SnTaF7 [P21/m] / r2SCAN / Sn 5s orbital occupancy per atom: 1.8 / tin 5s band centre (filled states only, valence band top at zero): -2.30 eV / Sn 5p orbital occupancy per atom: 0.7 / tin 5p band centre (filled states only, valence band top at zero): -3.92 eV / Ta 5d orbital occupancy per atom: 2.0 / tantalum 5d band centre (filled states only, valence band top at zero): -5.19 eV